{"formula": "Li2NiO3", "sg": "#12", "xc": "r2SCAN+U", "shear modulus [GPa]": 91.9, "Young's modulus [GPa]": 224, "Poisson ratio": 0.22, "density [g/cm³]": 4.24, "hydrostatic bulk modulus [GPa]": 132, "universal anisotropy index": 0.40}
{"formula": "Bi5Sb3", "sg": "#8", "xc": "r2SCAN+rVV10", "nearest neighbours (Bi–Sb) [Å]": 2.99, "nearest neighbours (Bi–Bi) [Å]": 3.06}
{"formula": "Rb2ZrCl4F2", "sg": "C2/m", "xc": "r2SCAN+rVV10", "electron mass (along b) [m_e]": 1.1, "electron mass (at 21° from [10−1]) [m_e]": 8.5}
{"formula": "Ba2LaF6", "sg": "#71", "xc": "DFT (r2SCAN)", "rms displacement at 298 K (F, a) [Å]": 0.119, "rms displacement at 298 K (F, b) [Å]": 0.109, "rms displacement at 298 K (F, c) [Å]": 0.117}